- Zn₃BeS₄ in #121, electron carriers: HSE06+SOC highest power factor over relaxation time (300 K) 6.5 ×10¹⁰ W/(m K² s), highest power factor over relaxation time (600 K) 23 ×10¹⁰ W/(m K² s), highest power factor over relaxation time (900 K) 45 ×10¹⁰ W/(m K² s)
- AsO₂ in #62, electron carriers: HSE06+SOC highest power factor over relaxation time (300 K) 11 ×10¹⁰ W/(m K² s), highest power factor over relaxation time (600 K) 25 ×10¹⁰ W/(m K² s), highest power factor over relaxation time (900 K) 38 ×10¹⁰ W/(m K² s)
- NaLi₂AsO₄ in #31, hole carriers: HSE06+SOC (remark: The holes are so heavy that they may hop rather than move in bands, which the calculation assumes) highest power factor over relaxation time (300 K) 11 ×10¹⁰ W/(m K² s), highest power factor over relaxation time (600 K) 16 ×10¹⁰ W/(m K² s), highest power factor over relaxation time (900 K) 16 ×10¹⁰ W/(m K² s)
- BiGeTe₃ in #12, hole carriers: HSE06+SOC highest power factor over relaxation time (300 K) 22 ×10¹⁰ W/(m K² s), highest power factor over relaxation time (600 K) 31 ×10¹⁰ W/(m K² s), highest power factor over relaxation time (900 K) 34 ×10¹⁰ W/(m K² s)
- ZnSnP₁₄ in #62, hole carriers: r2SCAN+SOC (remark: The undoped crystal's own electrons and holes change the coefficient by 10 μV/K or more up to 10¹⁸ per cm³ at 900 K, and the second set's often at heavier doping and lower temperature too. Those values hang on the gap, and on giving electrons and holes the same relaxation time. r2SCAN usually makes a gap too narrow. In the DFT code and without spin-orbit coupling, HSE06 gives these bands a gap of 1.88 eV) highest power factor over relaxation time (300 K) 8.5 ×10¹⁰ W/(m K² s), highest power factor over relaxation time (600 K) 14 ×10¹⁰ W/(m K² s), highest power factor over relaxation time (900 K) 17 ×10¹⁰ W/(m K² s)
- Mg₄HgS₅ in #160, electron carriers: HSE06+SOC highest power factor over relaxation time (300 K) 2.3 ×10¹⁰ W/(m K² s), highest power factor over relaxation time (600 K) 5.7 ×10¹⁰ W/(m K² s), highest power factor over relaxation time (900 K) 8.6 ×10¹⁰ W/(m K² s)
- LaZnSn in #194, electron carriers: r2SCAN+SOC (remark: The undoped crystal's own electrons and holes change the coefficient by 10 μV/K or more up to 10²¹ per cm³ at 300 K, up to 10²¹ at 600 K and up to 10²¹ at 900 K, and the second set's often at heavier doping and lower temperature too. Those values hang on the overlap, and on giving electrons and holes the same relaxation time. r2SCAN can close a real gap. HSE06 gives these bands no gap) highest power factor over relaxation time (600 K) 9.1 ×10¹⁰ W/(m K² s), highest power factor over relaxation time (900 K) 14 ×10¹⁰ W/(m K² s)
- Hf₃GeO₈ in #215, electron carriers: HSE06+SOC highest power factor over relaxation time (300 K) 9.6 ×10¹⁰ W/(m K² s), highest power factor over relaxation time (600 K) 24 ×10¹⁰ W/(m K² s), highest power factor over relaxation time (900 K) 33 ×10¹⁰ W/(m K² s)
- Sr₃GaN₃ in #176, electron carriers: r2SCAN+SOC (remark: The undoped crystal's own electrons and holes change the coefficient by 10 μV/K or more up to 10¹⁸ per cm³ at 900 K, and the second set's often at heavier doping and lower temperature too. Those values hang on the gap, and on giving electrons and holes the same relaxation time. r2SCAN usually makes a gap too narrow. HSE06 gives these bands a gap of 1.43 eV) highest power factor over relaxation time (300 K) 2.1 ×10¹⁰ W/(m K² s), highest power factor over relaxation time (600 K) 5.7 ×10¹⁰ W/(m K² s), highest power factor over relaxation time (900 K) 10 ×10¹⁰ W/(m K² s)
- Pb₇SnTe₈ in #225, electron carriers: r2SCAN+SOC (remark: The undoped crystal's own electrons and holes change the coefficient by 10 μV/K or more up to 10¹⁸ per cm³ at 300 K, up to 10¹⁹ at 600 K and up to 10¹⁹ at 900 K, and the second set's often at heavier doping and lower temperature too. Those values hang on the overlap, and on giving electrons and holes the same relaxation time. r2SCAN can close a real gap. HSE06 gives these bands no gap) highest power factor over relaxation time (with a coefficient of at least 100 microvolt per K, 300 K) 3.7 ×10¹⁰ W/(m K² s), highest power factor over relaxation time (with a coefficient of at least 100 microvolt per K, 600 K) 13 ×10¹⁰ W/(m K² s), highest power factor over relaxation time (with a coefficient of at least 100 microvolt per K, 900 K) 47 ×10¹⁰ W/(m K² s)
- HgGeSe in C2/m, electrons: r2SCAN+SOC (remark: The undoped crystal's own electrons and holes change the coefficient by 10 μV/K or more up to 10²¹ per cm³ at 300 K, up to 10²¹ at 600 K and up to 10²¹ at 900 K, and the second set's often at heavier doping and lower temperature too. Those values hang on the overlap, and on giving electrons and holes the same relaxation time. r2SCAN can close a real gap. HSE06 gives these bands no gap) highest power factor over relaxation time (300 K) 4.3 ×10¹⁰ W/(m K² s), highest power factor over relaxation time (600 K) 16 ×10¹⁰ W/(m K² s), highest power factor over relaxation time (900 K) 31 ×10¹⁰ W/(m K² s)
- KPb₂Br₅ in #140, electron carriers: r2SCAN+SOC highest power factor over relaxation time (300 K) 6.4 ×10¹⁰ W/(m K² s), highest power factor over relaxation time (600 K) 13 ×10¹⁰ W/(m K² s), highest power factor over relaxation time (900 K) 18 ×10¹⁰ W/(m K² s)
- SiSeS in #46, hole carriers: HSE06+SOC highest power factor over relaxation time (300 K) 12 ×10¹⁰ W/(m K² s), highest power factor over relaxation time (600 K) 24 ×10¹⁰ W/(m K² s), highest power factor over relaxation time (900 K) 31 ×10¹⁰ W/(m K² s)
- AgScHfS4 in Imma, electrons: HSE06+SOC highest power factor over relaxation time (300 K) 7.8 ×10¹⁰ W/(m K² s), highest power factor over relaxation time (600 K) 26 ×10¹⁰ W/(m K² s), highest power factor over relaxation time (900 K) 48 ×10¹⁰ W/(m K² s)
- Pb2Se5 in P1, electrons: r2SCAN+SOC (remark: The undoped crystal's own electrons and holes change the coefficient by 10 μV/K or more up to 10¹⁸ per cm³ at 300 K, up to 10¹⁹ at 600 K and up to 10²⁰ at 900 K, and the second set's often at heavier doping and lower temperature too. Those values hang on the gap, and on giving electrons and holes the same relaxation time. r2SCAN usually makes a gap too narrow. HSE06 gives these bands a gap of 0.59 eV) highest power factor over relaxation time (300 K) 23 ×10¹⁰ W/(m K² s), highest power factor over relaxation time (600 K) 49 ×10¹⁰ W/(m K² s), highest power factor over relaxation time (900 K) 66 ×10¹⁰ W/(m K² s)
- Cu₃NbSe₃S in #160, hole carriers: r2SCAN+SOC highest power factor over relaxation time (300 K) 13 ×10¹⁰ W/(m K² s), highest power factor over relaxation time (600 K) 35 ×10¹⁰ W/(m K² s), highest power factor over relaxation time (900 K) 51 ×10¹⁰ W/(m K² s)
- BaAlH₅ in #33, hole carriers: HSE06+SOC highest power factor over relaxation time (300 K) 7.2 ×10¹⁰ W/(m K² s), highest power factor over relaxation time (600 K) 19 ×10¹⁰ W/(m K² s), highest power factor over relaxation time (900 K) 31 ×10¹⁰ W/(m K² s)
- YAgOTe in #129, hole carriers: HSE06+SOC highest power factor over relaxation time (300 K) 27 ×10¹⁰ W/(m K² s), highest power factor over relaxation time (600 K) 64 ×10¹⁰ W/(m K² s), highest power factor over relaxation time (900 K) 92 ×10¹⁰ W/(m K² s)
- La₂Zn₆Ge₃ in #189, electron carriers: r2SCAN+SOC (remark: The undoped crystal's own electrons and holes change the coefficient by 10 μV/K or more up to 10²¹ per cm³ at 300 K, up to 10²¹ at 600 K and up to 10²¹ at 900 K, and the second set's often at heavier doping and lower temperature too. Those values hang on the overlap, and on giving electrons and holes the same relaxation time. r2SCAN can close a real gap. HSE06 gives these bands no gap) highest power factor over relaxation time (300 K) 7.0 ×10¹⁰ W/(m K² s), highest power factor over relaxation time (600 K) 15 ×10¹⁰ W/(m K² s), highest power factor over relaxation time (900 K) 19 ×10¹⁰ W/(m K² s)
- Ag₂SnGeS₄ in #31, electron carriers: HSE06+SOC highest power factor over relaxation time (with a coefficient of at least 100 microvolt per K, 300 K) 18 ×10¹⁰ W/(m K² s)
- SrH₄P₂O₆ in #2, hole carriers: HSE06+SOC (remark: The holes are so heavy that they may hop rather than move in bands, which the calculation assumes) highest power factor over relaxation time (300 K) 11 ×10¹⁰ W/(m K² s), highest power factor over relaxation time (600 K) 14 ×10¹⁰ W/(m K² s), highest power factor over relaxation time (900 K) 14 ×10¹⁰ W/(m K² s)
- BaSrCaWO6 in P-1, electrons: r2SCAN+SOC highest power factor over relaxation time (300 K) 14 ×10¹⁰ W/(m K² s), highest power factor over relaxation time (600 K) 36 ×10¹⁰ W/(m K² s), highest power factor over relaxation time (900 K) 47 ×10¹⁰ W/(m K² s)
- stannite Cu₂ZnSiS₄, hole carriers: HSE06+SOC highest power factor over relaxation time (300 K) 15 ×10¹⁰ W/(m K² s), highest power factor over relaxation time (600 K) 48 ×10¹⁰ W/(m K² s), highest power factor over relaxation time (900 K) 75 ×10¹⁰ W/(m K² s)
- Ge₇Si₂₅ in #1, electron carriers: HSE06+SOC highest power factor over relaxation time (300 K) 14 ×10¹⁰ W/(m K² s), highest power factor over relaxation time (600 K) 34 ×10¹⁰ W/(m K² s), highest power factor over relaxation time (900 K) 56 ×10¹⁰ W/(m K² s)
- BaYCuS₃ in #63, hole carriers: r2SCAN+SOC highest power factor over relaxation time (300 K) 8.7 ×10¹⁰ W/(m K² s), highest power factor over relaxation time (600 K) 21 ×10¹⁰ W/(m K² s), highest power factor over relaxation time (900 K) 29 ×10¹⁰ W/(m K² s)
- In(NH₃)(NH₂)F₂ in #14, electron carriers: r2SCAN+SOC highest power factor over relaxation time (300 K) 2.8 ×10¹⁰ W/(m K² s), highest power factor over relaxation time (600 K) 7.7 ×10¹⁰ W/(m K² s), highest power factor over relaxation time (900 K) 14 ×10¹⁰ W/(m K² s)
- CuGa(SO₄)₂ in #12, electron carriers: r2SCAN+SOC highest power factor over relaxation time (300 K) 3.2 ×10¹⁰ W/(m K² s), highest power factor over relaxation time (600 K) 8.9 ×10¹⁰ W/(m K² s), highest power factor over relaxation time (900 K) 16 ×10¹⁰ W/(m K² s)
- AgV₃O₈ in #11, electron carriers: r2SCAN+SOC (remark: The undoped crystal's own electrons and holes change the coefficient by 10 μV/K or more up to 10¹⁸ per cm³ at 600 K and up to 10¹⁹ at 900 K, and the second set's often at heavier doping and lower temperature too. Those values hang on the gap, and on giving electrons and holes the same relaxation time. r2SCAN usually makes a gap too narrow. HSE06 gives these bands a gap of 2.04 eV) highest power factor over relaxation time (300 K) 12 ×10¹⁰ W/(m K² s), highest power factor over relaxation time (600 K) 19 ×10¹⁰ W/(m K² s), highest power factor over relaxation time (900 K) 23 ×10¹⁰ W/(m K² s)
- SrGaAsO in #186, electron carriers: r2SCAN+SOC highest power factor over relaxation time (with a coefficient of at least 100 microvolt per K, 300 K) 7.3 ×10¹⁰ W/(m K² s), highest power factor over relaxation time (with a coefficient of at least 100 microvolt per K, 600 K) 18 ×10¹⁰ W/(m K² s), highest power factor over relaxation time (with a coefficient of at least 100 microvolt per K, 900 K) 82 ×10¹⁰ W/(m K² s)
- SrMoO₄ in #63, hole carriers: HSE06+SOC highest power factor over relaxation time (300 K) 13 ×10¹⁰ W/(m K² s), highest power factor over relaxation time (600 K) 28 ×10¹⁰ W/(m K² s), highest power factor over relaxation time (900 K) 35 ×10¹⁰ W/(m K² s)
- LiInS₂ in #33, electron carriers: HSE06+SOC highest power factor over relaxation time (300 K) 2.3 ×10¹⁰ W/(m K² s), highest power factor over relaxation time (600 K) 6.2 ×10¹⁰ W/(m K² s), highest power factor over relaxation time (900 K) 11 ×10¹⁰ W/(m K² s)
- TlPt₂S₃ in #164, electron carriers: r2SCAN+SOC (remark: The undoped crystal's own electrons and holes change the coefficient by 10 μV/K or more up to 10¹⁸ per cm³ at 900 K, and the second set's often at heavier doping and lower temperature too. Those values hang on the gap, and on giving electrons and holes the same relaxation time. r2SCAN usually makes a gap too narrow. HSE06 gives these bands a gap of 1.51 eV) highest power factor over relaxation time (300 K) 30 ×10¹⁰ W/(m K² s), highest power factor over relaxation time (600 K) 57 ×10¹⁰ W/(m K² s), highest power factor over relaxation time (900 K) 69 ×10¹⁰ W/(m K² s)